Simulation summary

Q: What does r2SCAN give for InVO8Se2 (space group Pm)?
A: The hole effective mass along b is 2.0 m_0, the hole effective mass at 4° from the normal to the bc plane is 4.2 m_0 and the hole effective mass at 4 degrees from the crystallographic c direction is 5.3 m_0.

Task: estimate the PBEsol result for francium silver bismuth bromide (Fr2AgBiBr6) (space group Fm-3m).
Answer: volume 35.2 Å³ per atom